Q: What does vdW-DF-cx give for YFeSi (#129)?
A: The crystallographic density D_x is 5.56 g/cm³, the formation energy with respect to competing phases is -38 meV per atom and the density of states at the Fermi level is 0.91 per eV per atom.

Task: estimate the PBEsol result for Ti₃Cu₇ (#12).
Answer: crystallographic density D_x 7.556 g/cm³, average nearest-neighbor distance 2.503 Å, lattice constant a 12.32 Å, lattice parameter b 4.214 Å, cell length c 5.155 Å and β (conventional cell) 104.9 degrees

Q: What does r2SCAN give for Sc5ZrN6 (C2/m)?
A: The crystallographic density D_x is 4.83 g/cm³, the formation energy with respect to competing phases is -8 meV per atom, the cohesive energy is 6.73 eV/atom and the density of states at the Fermi level is 0.13 per eV per atom.

Task: estimate the r2SCAN result for Ni₃In₂Sn (#187).
Answer: crystallographic density D_x 8.54 g/cm³, formation energy with respect to competing phases -6 meV per atom, cohesive energy 3.91 eV/atom and density of states at the Fermi level 0.56 per eV per atom

Task: estimate the r2SCAN result for K₂TaSbO₆ (#123).
Answer: crystallographic density D_x 6.30 g/cm³ and cohesive energy 5.25 eV/atom

Q: What does r2SCAN give for Li₃CuGa₄S₈ (#81)?
A: The crystallographic density D_x is 3.30 g/cm³, the formation energy with respect to competing phases is 4 meV per atom and the cohesive energy is 3.78 eV/atom.

Task: estimate the r2SCAN result for Sc₅SeS₅ (#12).
Answer: crystallographic density D_x 3.57 g/cm³, formation energy with respect to competing phases 42 meV per atom, cohesive energy 5.52 eV/atom and density of states at the Fermi level 0.37 per eV per atom

Q: What does r2SCAN+rVV10 give for CdIn₂SnAs₄ (#121)?
A: The crystallographic density D_x is 5.62 g/cm³, the formation energy with respect to competing phases is 1 meV per atom and the cohesive energy is 3.05 eV/atom.

Q: What does r2SCAN give for ZrSnSe₄ (#44)?
A: The crystallographic density D_x is 5.24 g/cm³, the formation energy with respect to competing phases is 56 meV per atom and the cohesive energy is 4.12 eV/atom.

Q: What does r2SCAN give for ZnTa2O5 (P1)?
A: The crystallographic density D_x is 7.61 g/cm³, the formation energy with respect to competing phases is 39 meV per atom, the cohesive energy is 6.61 eV/atom and the density of states at the Fermi level is 0.05 per eV per atom.

Q: What does r2SCAN+rVV10 give for cubic BaF₂ (#225)?
A: The crystallographic density D_x is 4.98 g/cm³, the formation energy with respect to competing phases is -836 meV per atom and the cohesive energy is 5.56 eV/atom.
Measurements on it find a density of 4.893 g/cm³ (cubic, 298 K) and a cohesive energy of 5.297 eV per atom.

Q: What does r2SCAN+rVV10 give for MgSc2Te4 (Pnma)?
A: The crystallographic density D_x is 4.85 g/cm³, the formation energy with respect to competing phases is 45 meV per atom and the cohesive energy is 4.17 eV/atom.

Q: What does r2SCAN give for Sr₃Ru₄O₁₆ (#81)?
A: The crystallographic density D_x is 4.33 g/cm³, the formation energy with respect to competing phases is 47 meV per atom, the cohesive energy is 4.86 eV/atom and the density of states at the Fermi level is 0.33 per eV per atom.

Q: What does r2SCAN give for Na3NiF6 (P21/c)?
A: The crystallographic density D_x is 3.34 g/cm³ and the cohesive energy is 3.93 eV/atom.

Task: estimate the r2SCAN result for Ca3AsP (R3c).
Answer: crystallographic density D_x 2.51 g/cm³, formation energy with respect to competing phases 38 meV per atom and cohesive energy 3.82 eV/atom

Q: What does r2SCAN+rVV10 give for CaV₂O₂F₈ (#12)?
A: The crystallographic density D_x is 3.09 g/cm³.

Task: estimate the r2SCAN result for ScZrCr₄ (#119).
Answer: crystallographic density D_x 5.54 g/cm³

Task: estimate the r2SCAN result for ZnP2N4 (I-4).
Answer: crystallographic density D_x 4.14 g/cm³, formation energy with respect to competing phases -93 meV per atom and cohesive energy 4.47 eV/atom

Q: What does r2SCAN give for Ba₂CaRuSb₃ (#2)?
A: The crystallographic density D_x is 5.56 g/cm³, the formation energy with respect to competing phases is 118 meV per atom, the cohesive energy is 3.78 eV/atom and the density of states at the Fermi level is 0.37 per eV per atom.

Q: What does r2SCAN give for SrSc₂F₈ (#12)?
A: The crystallographic density D_x is 4.31 g/cm³, the formation energy with respect to competing phases is 14 meV per atom and the cohesive energy is 5.77 eV/atom.

Task: estimate the r2SCAN result for Ba₃LaInW₂O₁₂ (#160).
Answer: crystallographic density D_x 7.77 g/cm³

Q: What does r2SCAN give for Fe₄₅Co₃₁B₂₄ amorphous alloy (remark: a learned potential made the glass)?
A: The dens. is 7.662 g/cm³, the average coordination number is 12.18, the average nearest-neighbor bond length is 2.422 Å and the energy of formation from the elements is -0.015 eV/atom.

Task: estimate the r2SCAN result for ScMgIn (P63/mmc).
Answer: crystallographic density D_x 4.62 g/cm³, formation energy with respect to competing phases -2 meV per atom, cohesive energy 3.10 eV/atom and density of states at the Fermi level 0.20 per eV per atom

Task: estimate the r2SCAN result for VRu₂Si (#131).
Answer: crystallographic density D_x 9.057 g/cm³, average nearest-neighbor distance 2.534 Å, lattice constant a 5.925 Å, cell length c 5.873 Å and average distance from Si to its 8 nearest neighbors 2.534 Å

Task: estimate the r2SCAN result for NaZnAl2N3 (Pbca).
Answer: crystallographic density D_x 3.80 g/cm³, formation energy with respect to competing phases 31 meV per atom and cohesive energy 4.40 eV/atom

Q: What does r2SCAN+rVV10 give for amorphous Si62Al27Ca11 oxynitride with 37% N (remark: a learned potential made the glass)?
A: The mass density ρ_m is 2.87 g/cm³.

Q: What does r2SCAN+rVV10 give for NaAgIn₂Se₄ (#166)?
A: The crystallographic density D_x is 6.13 g/cm³, the formation energy with respect to competing phases is 11 meV per atom and the cohesive energy is 3.30 eV/atom.

Task: estimate the r2SCAN result for Ni₆₉Mg₁₂Si₁₉ amorphous alloy (remark: a learned potential made the glass).
Answer: dens. 6.971 g/cm³, average coordination number 12.07, average nearest-neighbor bond length 2.531 Å and energy of formation from the elements -0.267 eV/atom

Q: What does r2SCAN give for Fe₃₀Co₂₇Cr₂₇Nb₁₆ amorphous alloy (remark: a learned potential made the glass)?
A: The dens. is 7.855 g/cm³, the average coordination number is 12.595, the average nearest-neighbor bond length is 2.659 Å and the energy of formation from the elements is 0.238 eV/atom.

Task: estimate the r2SCAN result for orthorhombic Ru₂Si₃.
Answer: crystallographic density D_x 6.93 g/cm³, formation energy with respect to competing phases -20 meV per atom and cohesive energy 5.94 eV/atom
Experiment gives it a density of 6.96 g/cm³ (orthorhombic, X-ray density).

Task: estimate the r2SCAN+rVV10 result for a-As₁₈Te₅₂S₃₀ (remark: a learned potential made the glass).
Answer: dens. 4.700 g/cm³, Young's modulus 17.729 GPa, average coordination number 2.267, average nearest-neighbor bond length 2.552 Å and energy of formation from the elements 0.056 eV/atom

Q: What does r2SCAN give for CuGePSe (#160)?
A: The crystallographic density D_x is 5.02 g/cm³, the formation energy with respect to competing phases is 23 meV per atom, the cohesive energy is 3.62 eV/atom and the density of states at the Fermi level is 0.12 per eV per atom.